{"compound": "monoclinic ZrO2", "space_group": "P21/c", "system": "Ce on Zr's site", "method": "r2SCAN with HSE06 band edges", "remark": "further charges may be stable", "zero phonon line (hole capture at charge -1) [eV]": 3.77, "relaxation energy (hole capture at charge -1) [eV]": 0.82, "mean phonon energy (hole capture at charge -1) [meV]": 78, "lower bound on the Huang Rhys factor (hole capture at charge -1)": 10.4, "classical barrier to nonradiative capture (hole capture at charge -1) [eV]": 2.66, "emission peak if radiative (hole capture at charge -1) [eV]": 2.95}
{"compound": "Sm(SeO3)Cl", "space_group": "Pnma", "system": "interstitial Cl", "method": "r2SCAN with HSE06 band edges", "remark": "further charges may be stable", "zero phonon line (electron capture at charge 0) [eV]": 4.39, "relaxation energy (electron capture at charge 0) [eV]": 1.75, "emission peak if radiative (electron capture at charge 0) [eV]": 2.65, "emission width at 300 K (electron capture at charge 0) [eV]": 0.76}
{"compound": "LaPS4", "space_group": "I41/acd, no. 142", "system": "La-site Eu (Eu(La)), at (0, 0.25, 0.12) on the 8b Wyckoff position", "method": "r2SCAN+rVV10 with HSE06 band edges", "zero phonon line (hole capture at charge -1) [eV]": 1.77, "relaxation energy (hole capture at charge -1) [eV]": 0.25, "mean phonon energy (hole capture at charge -1) [meV]": 37, "lower bound on the Huang Rhys factor (hole capture at charge -1)": 6.7, "classical barrier to nonradiative capture (hole capture at charge -1) [eV]": 2.32, "emission peak if radiative (hole capture at charge -1) [eV]": 1.52}
{"compound": "β-GeS2", "space_group": "P21/c, no. 14", "system": "Ge-site Al (Al(Ge)), reduced coordinates (0.17, 0.69, 0.78), position 4e", "method": "r2SCAN+rVV10 with HSE06 band edges", "zero phonon line (electron capture at charge 0) [eV]": 2.49, "relaxation energy (electron capture at charge 0) [eV]": 0.38, "mean phonon energy (electron capture at charge 0) [meV]": 39, "lower bound on the Huang Rhys factor (electron capture at charge 0)": 9.8, "classical barrier to nonradiative capture (electron capture at charge 0) [eV]": 2.91, "emission peak if radiative (electron capture at charge 0) [eV]": 2.11}
{"compound": "MgSc2S4", "space_group": "Fd-3m", "system": "interstitial S", "method": "r2SCAN with HSE06 band edges", "zero phonon line (electron capture at charge +1) [eV]": 2.13, "relaxation energy (electron capture at charge +1) [eV]": 0.51, "mean phonon energy (electron capture at charge +1) [meV]": 34, "lower bound on the Huang Rhys factor (electron capture at charge +1)": 15.3, "classical barrier to nonradiative capture (electron capture at charge +1) [eV]": 1.27, "emission peak if radiative (electron capture at charge +1) [eV]": 1.61}
{"compound": "α-Al2O3", "space_group": "R-3c", "system": "Ge on Al's site", "method": "r2SCAN with HSE06 band edges", "zero phonon line (hole capture at charge -1) [eV]": 5.41, "relaxation energy (hole capture at charge -1) [eV]": 1.49, "mean phonon energy (hole capture at charge -1) [meV]": 76, "lower bound on the Huang Rhys factor (hole capture at charge -1)": 19.6, "classical barrier to nonradiative capture (hole capture at charge -1) [eV]": 2.59, "emission peak if radiative (hole capture at charge -1) [eV]": 3.93}
{"compound": "YCo3O6", "space_group": "C2/m, no. 12", "system": "Co-site vanadium, Wyckoff site 4h, x = 0, y = 0.17, z = 0.5", "method": "r2SCAN with HSE06 band edges", "zero phonon line (hole capture at charge 0) [eV]": 2.36, "relaxation energy (hole capture at charge 0) [eV]": 0.46, "mean phonon energy (hole capture at charge 0) [meV]": 56, "lower bound on the Huang Rhys factor (hole capture at charge 0)": 8.2, "classical barrier to nonradiative capture (hole capture at charge 0) [eV]": 1.99, "emission peak if radiative (hole capture at charge 0) [eV]": 1.91}
{"compound": "Hf7TiO16", "space_group": "P1", "system": "Al on Hf's site, site 1a at 0.01 0.52 0.06", "method": "r2SCAN with HSE06 band edges", "remark": "further charges may be stable", "zero phonon line (electron capture at charge 0) [eV]": 3.81, "relaxation energy (electron capture at charge 0) [eV]": 1.34, "mean phonon energy (electron capture at charge 0) [meV]": 53, "lower bound on the Huang Rhys factor (electron capture at charge 0)": 25.3, "classical barrier to nonradiative capture (electron capture at charge 0) [eV]": 1.14, "emission peak if radiative (electron capture at charge 0) [eV]": 2.47}
{"compound": "Mg2HgZnS4", "space_group": "I-42m", "system": "Zn vacancy", "method": "r2SCAN with HSE06 band edges", "remark": "further charges may be stable", "zero phonon line (electron capture at charge -1) [eV]": 1.33, "relaxation energy (electron capture at charge -1) [eV]": 0.56, "mean phonon energy (electron capture at charge -1) [meV]": 26, "lower bound on the Huang Rhys factor (electron capture at charge -1)": 21.7, "classical barrier to nonradiative capture (electron capture at charge -1) [eV]": 0.27, "emission peak if radiative (electron capture at charge -1) [eV]": 0.78}
{"compound": "MgScGaO4", "space_group": "Imma, no. 74", "system": "Mg-site Li (Li(Mg))", "method": "r2SCAN with HSE06 band edges", "remark": "further charges may be stable", "zero phonon line (electron capture at charge 0) [eV]": 3.43, "relaxation energy (electron capture at charge 0) [eV]": 1.22, "mean phonon energy (electron capture at charge 0) [meV]": 56, "lower bound on the Huang Rhys factor (electron capture at charge 0)": 21.8, "classical barrier to nonradiative capture (electron capture at charge 0) [eV]": 1.00, "emission peak if radiative (electron capture at charge 0) [eV]": 2.21}
{"compound": "MgSiO3 orthopyroxene", "system": "Si-site Al (Al(Si)), Wyckoff position 8c at (0.2, 0.03, 0.84)", "method": "r2SCAN with HSE06 band edges", "zero phonon line (electron capture at charge 0) [eV]": 5.20, "mean phonon energy (electron capture at charge 0) [meV]": 81, "emission peak if radiative (electron capture at charge 0) [eV]": 4.06}
{"compound": "CaZrV2O8", "space_group": "I-4m2, no. 119", "system": "O-site N (N(O)), atomic position 8i: 0.2, 0, 0.66", "method": "r2SCAN with HSE06 band edges", "remark": "further charges may be stable", "zero phonon line (electron capture at charge 0) [eV]": 2.04, "relaxation energy (electron capture at charge 0) [eV]": 0.98, "mean phonon energy (electron capture at charge 0) [meV]": 74, "lower bound on the Huang Rhys factor (electron capture at charge 0)": 13.3, "classical barrier to nonradiative capture (electron capture at charge 0) [eV]": 0.29, "emission peak if radiative (electron capture at charge 0) [eV]": 1.06}